AuAgBr<sub>2</sub>Cl<sub>2</sub> (C2/c, monoclinic) by r2SCAN, averaged at 300 K → average effective mass of holes 3.25 mₑ
rubidium titanium oxide (Rb<sub>2</sub>TiO<sub>3</sub>) (Cmcm, orthorhombic) by r2SCAN, averaged at 300 K → average effective mass of holes 23.80 mₑ
Ca3SnSe4 (Pm-3m) by r2SCAN+rVV10, averaged at 300 K → average effective mass of holes 0.04 mₑ
thallium chromium oxide (TlCrO<sub>3</sub>) (R3c, rhombohedral) by r2SCAN+U+rVV10, averaged at 300 K → average effective mass of holes 3.29 mₑ
CuTe<sub>2</sub>I (P2<sub>1</sub>/c, monoclinic) by a calculation of effective masses (r2SCAN on HSE06+D3's structure, without spin-orbit coupling) → average effective mass of holes 1.25 mₑ, electron effective mass for density of states calculations 1.65 mₑ, electron effective mass in the lightest direction 0.61 mₑ, maximum directional electron effective mass 1.84 mₑ, energy separation to the next conduction band at the CBM 0.70 eV, hole DOS mass 4.68 mₑ
yttrium zinc nitride (YZn<sub>3</sub>N<sub>3</sub>) (P6<sub>3</sub>/m, hexagonal) by a calculation of effective masses (r2SCAN on HSE06's structure, without spin-orbit coupling) → average effective mass of holes 0.41 mₑ, electron effective mass for density of states calculations 0.25 mₑ, electron effective mass in the lightest direction 0.20 mₑ, maximum directional electron effective mass 0.31 mₑ, energy separation to the next conduction band at the CBM 0.78 eV, hole DOS mass 0.62 mₑ
Zn<sub>2</sub>GeSiAs<sub>4</sub> (I-4, tetragonal) by r2SCAN+rVV10, averaged at 300 K → average effective mass of holes 0.35 mₑ
CrVO4-type AlPO<sub>4</sub> by a calculation of effective masses (r2SCAN on HSE06's structure, without spin-orbit coupling) → average effective mass of holes 2.12 mₑ, electron effective mass for density of states calculations 0.46 mₑ, electron effective mass in the lightest direction 0.43 mₑ, maximum directional electron effective mass 0.48 mₑ, energy separation to the next conduction band at the CBM 2.79 eV, hole DOS mass 3.05 mₑ
Na<sub>2</sub>GeSeCl<sub>2</sub> (P2<sub>1</sub>/m, monoclinic) by r2SCAN+rVV10, averaged at 300 K → average effective mass of holes 0.22 mₑ
InGa2Se2S (Cm) by r2SCAN+rVV10, averaged at 300 K → average effective mass of holes 0.42 mₑ
BiSbSe<sub>2</sub>Br<sub>2</sub> (P3m1, trigonal) by r2SCAN+rVV10, averaged at 300 K → average effective mass of holes 1.24 mₑ
magnesium cadmium arsenide (MgCd<sub>2</sub>As<sub>2</sub>) (P-3m1, trigonal) by r2SCAN+rVV10, averaged at 300 K → average effective mass of holes 0.53 mₑ
silver bismuth bromide (AgBiBr<sub>4</sub>) (Imma, orthorhombic) by r2SCAN+rVV10, averaged at 300 K → average effective mass of holes 2.20 mₑ
CaSnB<sub>2</sub>O<sub>6</sub> (R-3, rhombohedral) by r2SCAN, averaged at 300 K → average effective mass of holes 3.29 mₑ
chalcopyrite InAgS<sub>2</sub> (I-42d, tetragonal) by a calculation of effective masses (r2SCAN on HSE06's structure, without spin-orbit coupling) → average effective mass of holes 0.861 mₑ, electron effective mass for density of states calculations 0.143 mₑ, electron effective mass in the lightest direction 0.143 mₑ, maximum directional electron effective mass 0.157 mₑ, energy separation to the next conduction band at the CBM 2.33 eV, hole DOS mass 0.952 mₑ
BaHI (P4/nmm, tetragonal) by r2SCAN+rVV10, averaged at 300 K → average effective mass of holes 0.81 mₑ